cubic NiThF₆ (space group #225) | r2SCAN+U | cell volume V: 606.7 Å³ | number of atoms in the cell: 32
Mg4Pt2GaSi (space group P-6m2) | PBEsol | cell volume V: 137.2 Å³ | number of atoms in the cell: 8
cubic CoCu (space group #221) | r2SCAN | cell volume V (2 atoms): 22.29 Å³ | volume per atom: 11.14 Å³
Ti6CuRu2Zn3 (space group Cmmm) | rMS-RPBEl | cell volume V: 359.8 Å³ | number of atoms in the cell: 24
orthorhombic Sn₂GePb₅ (space group #35) | HSE03 | cell volume V: 603.9 Å³ | number of formula units Z: 2
tetragonal Zr₂RuGe₂ (space group #127) | PET-OMat-S (machine-learned potential) | cell volume V (Z = 2): 177.1 Å³
monoclinic Ta₄Pt₄SiGe₃ (space group #6) | PBEsol | cell volume V: 186.5 Å³ | number of formula units Z: 1 | volume per atom: 15.54 Å³
tetragonal BaLa₄Mg (space group #123) | SevenNet-l3i5 (machine-learned potential) | cell volume V (6 atoms): 226.3 Å³
monoclinic FePtNi₄ (space group #10) | r2SCAN | cell volume V (Z = 1): 70.10 Å³ | volume per atom: 11.68 Å³
trigonal CaSr₂Sb₂ (space group #164) | LDA | cell volume V (Z = 1): 171.6 Å³
tetragonal MgPd₉Cu₂ (space group #123) | r2SCAN | cell volume V (12 atoms): 173.6 Å³
tetragonal SrNbO₂ (space group #139) | r2SCAN | cell volume V (160 atoms): 2434 Å³
tetragonal RuPd₃Ge₂Si₂ (space group #99) | PBEsol | cell volume V (Z = 1): 115.1 Å³ | volume per atom: 14.39 Å³
orthorhombic WTaIrPt (space group #25) | PBEsol | cell volume V (Z = 1): 61.09 Å³
rhombohedral ZrTi₃S₈ (space group #166) | PBEsol | cell volume V (hexagonal axes): 705.6 Å³ | number of atoms in the cell: 36
triclinic Ni₄Al₂Si₅Ge (space group #1) | r2SCAN | cell volume V: 157.6 Å³ | number of formula units Z: 1
cubic Al₄As₃P (space group #215) | LDA | cell volume V: 174.3 Å³ | number of formula units Z: 1
orthorhombic HfRuSi (space group #46) | r2SCAN | cell volume V: 557.3 Å³ | number of atoms in the cell: 36
V2Re7 (space group P-3m1) | PET-OMAD-S (machine-learned potential) | cell volume V: 128.1 Å³ | number of atoms in the cell: 9
cubic Ba₂ZrTiO₆ (space group #225) | PBE | cell volume V (40 atoms): 559.8 Å³ | volume per atom: 13.99 Å³
triclinic Fe₇Ti₃O₁₅ (space group #2) | r2SCAN+U | cell volume V (50 atoms): 521.5 Å³ | volume per atom: 10.43 Å³
triclinic C₁₇H₁₂Cl₅N₄Re (space group #2) | r2SCAN+rVV10 | cell volume V (78 atoms): 973.4 Å³
FePd6Ni (space group P4/mmm) | PBEsol | cell volume V: 110.7 Å³ | number of atoms in the cell: 8
Mo2SiGe3 (space group Amm2) | HISS+SOC | cell volume V (12 atoms): 170.6 Å³